formula  symmetry  case  method  result
orthorhombic CaGeO₃ perovskite  -  B atom occupying a Ge lattice site, on 1 of 8 sublattice sites  DD-RSH-CAM  computed maximum gap around the Fermi energy 4.500 eV; computed highest occupied to lowest unoccupied eigenvalue gap 4.500 eV; net spin magnetisation per cell 1 μ_B; max. atomic spin moment m_s 0.552 μ_B
VCrSrO₅  No. 15  -  r²SCAN+U  E above hull 76 meV per atom; calculated density 4.37 g/cm^3